r²SCAN predicts that monoclinic barium platinum nitride Ba6Pt2N [P21/c, monoclinic] has an E_f of -0.61 eV per atom.
r²SCAN gives orthorhombic Ca-Pd-Pt compound Ca2Pd2Pt [Immm, orthorhombic] an atomic volume of 20.8 Å³/atom.
HSE gives orthorhombic iron gallium ruthenium oxide FeGa2Ru3O12 [Cmm2, orthorhombic] a calculated bandgap energy of 0.50 eV.
r²SCAN gives orthorhombic rubidium cadmium indium fluoride RbCdInF6 [Imma, orthorhombic] an energy above the convex hull of 56 meV per atom, a cohesive energy of 3.79 eV per atom and a crystal density of 4.10 g/cm³.
r2SCAN+U and HSE06 predicts that hexagonal Ba3 Fe2 O9 Te1 [P63mc, hexagonal] has a static dielectric constant ε0 of 22.1.
HSE gives Te_As–H_i in gallium(III) arsenide a total magnetisation (charge state +2) of 0 μB and a total magnetisation (charge state 0) of 0 μB.
r2SCAN+rVV10 gives I41/amd Sn (100)/P63/mcm Y5Ge3 (10-10), coincidence cell 2 an interface separation energy of 2.16 J/m², a shortest interfacial contact distance of 3.12 Å and a ΔΦ (Sn relative to Y5Ge3) of 1.12 eV.
r²SCAN gives triclinic B6 Ge2 O16 Ra3 [P-1, triclinic] an average QTAIM atomic volume of Ra of 26.9 Å³, an average QTAIM atomic volume of Ge of 7.7 Å³, an average QTAIM atomic volume of B of 1.3 Å³ and an average QTAIM atomic volume of O of 14.4 Å³.